Computed values

| compound | symmetry | functional | result |
|---|---|---|---|
| TaNbW2 | P4/mmm | DFT-PBEsol | conventional cell volume (4 atoms) 65.95 Å³ |
| Ge2Al2Se5 | P-3m1 | DFT (LDA) | conventional cell volume 188.5 Å³; number of atoms in the cell 9 |
| Zr2IrAuSn2 | R3m | MACE-MPA-0 (machine-learned potential) | conventional cell volume (hexagonal axes) 403.8 Å³; number of formula units Z 3 |
| Hf2TaWSi2 | P-4m2 | PET-OMat-S (machine-learned potential) | conventional cell volume 104.8 Å³; number of formula units Z 1; volume per atom 17.47 Å³ |
| CsTlBr3 | Fm-3m | DFT (r2SCAN) | conventional cell volume 1598 Å³; number of formula units Z 8; volume per atom 39.95 Å³ |
| TlSnF5 | P4/m | r2SCAN+rVV10 | conventional cell volume (7 atoms) 124.3 Å³ |
| D019 YMg3 | P63/mmc | rVV10 | conventional cell volume (8 atoms) 197.9 Å³ |
| Rh2VSn | I4/mmm | RPBE | conventional cell volume (Z = 2) 126.0 Å³ |
| Rb2AgCrCl6 | P-3m1 | DFT (r2SCAN) | conventional cell volume 281.0 Å³; number of formula units Z 1 |
| LaRh2As2 | P4/nmm | DFT (r2SCAN) | conventional cell volume (10 atoms) 186.4 Å³; volume per atom 18.64 Å³ |
| spinel ZnIn2O4 | Fd-3m | PET-MAD-S 1.6 (machine-learned potential) | conventional cell volume (Z = 8) 709.6 Å³; volume per atom 12.67 Å³ |
| HfPd2In | Fm-3m | DFT (LDA) | conventional cell volume 267.2 Å³; number of atoms in the cell 16 |